Simulation summary

Task: estimate the r2SCAN result for Ge1 Hg1 O3 [R-3c].
Answer: average volume per atom 10.7 Å³ per atom

Task: estimate the r2SCAN result for TiTaCo2Ir2Zn2 [P-4m2].
Answer: main component V_zz of the EFG tensor at Co -0.51 ×10²¹ V/m², Co quadrupolar asymmetry parameter η_Q 0.49, abs(C_Q) for Co 5.20 MHz and frequency of the uppermost Co NQR line 1.09 MHz

Q: What does r2SCAN give for Sr₃Pt₈Ga intermetallic [R3m]?
A: The R(450 nm) is 52 %, the R(550 nm) is 56 %, the R(633 nm) is 55 % and the R(650 nm) is 55 %.

In the lab, SiC (R3m) shows a band gap of 2.73 eV (24R).
Q: What does HSE06 give for 24R-SiC?
A: The calculated bandgap energy is 2.61 eV.

Q: What does r2SCAN give for AuAlS₂ (gold aluminum sulfide) [P6₃/mmc] (at 300 K)?
A: The lattice thermal conductivity κ_L of an individual 100 nm crystallite along the a axis is 9.0 W m-1 K-1, the b-axis lattice thermal conductivity of a single 100 nm grain is 9.0 W m-1 K-1 and the intragranular κ_lat along the c axis (grain size 100 nm) is 11 W m-1 K-1.

Task: estimate the r²SCAN+rVV10 with HSE06 band edges result for a H interstitial defect in CdZn₃Se₄ (cadmium zinc selenide) [P-4m2].
Answer: transition level (1+/1-) above E_v 1.51 eV and transition level (1+/1-) below E_c 0.59 eV

Q: What does r2SCAN give for Ti₄AuZnN₂ (titanium gold zinc nitride) [P-6m2]?
A: The 2p orbital population per N atom (occupied states) is 4.1 and the band center ε_2p − E_F of occupied N states is -5.59 eV.

Task: estimate the r2SCAN result for LaY₁₅O₂₄ (lanthanum yttrium oxide) [C2].
Answer: calculated E_g of the non-polar reference phase 4.09 eV

Q: What does r2SCAN give for RbNi2S2 [I4/mmm]?
A: The average volume per atom is 19.1 Å³ per atom.

Q: What does r2SCAN give for IrP₂ (iridium phosphide) [P2₁/c] (temperature: 300)?
A: The lattice thermal conductivity along the most conductive direction at 300 K (BTE, r2SCAN) is 53.69 W m-1 K-1, the isotropic average of the lattice thermal conductivity tensor at 300 K without isotopic disorder (phonon Boltzmann equation, r2SCAN meta-GGA) is 51.57 W m-1 K-1, the proportion of the scattering of heat-conducting phonons due to four-phonon processes at 300 K with the r²SCAN meta-GGA is 1 %, the Λ_50 at 300 K (phonon BTE, r2SCAN) is 287.4 nm, the r2SCAN phonon thermal conductivity in the a direction at 300 K from Boltzmann transport theory is 46.25 W m-1 K-1 and the κ_lat,b (300 K, BTE, r2SCAN) is 53.64 W m-1 K-1.

Task: estimate the r2SCAN result for Ga5 O14 Si1 Y3 [P3].
Answer: modulus of rigidity (G) 37.8 GPa, Young's modulus 104 GPa, Poisson ratio (ν) 0.38, mass per unit volume 5.27 g/cm^3, bulk modulus 143 GPa and elastic anisotropy index Aᵁ 2.5

Task: estimate the HSE06+SOC result for mobile holes (h⁺) in Bi2 O1 S2 [Cmc2₁].
Answer: thermopower S with 1e+18 carriers/cm³ at 600 K 584 μV K⁻¹, thermopower S with 1e+19 carriers/cm³ at 600 K 387 μV K⁻¹, thermopower S with 1e+20 carriers/cm³ at 600 K 199 μV K⁻¹ and thermopower S with 1e+21 carriers/cm³ at 600 K 69 μV K⁻¹